Computed values

Compound & Symmetry & Theory & Result \\
\hline
NaTlN & C2/m & r2SCAN meta-GGA & mean atoms-in-molecules (AIM) charge on Na 0.81 e; mean atoms-in-molecules (AIM) charge on Tl -0.37 e; mean atoms-in-molecules (AIM) charge on N -0.45 e \\
HfNiPtAl & F-43m & r2SCAN meta-GGA & mean atoms-in-molecules (AIM) charge on Hf 1.75 e; mean atoms-in-molecules (AIM) charge on Ni -0.81 e; mean atoms-in-molecules (AIM) charge on Pt -2.52 e; mean atoms-in-molecules (AIM) charge on Al 1.59 e \\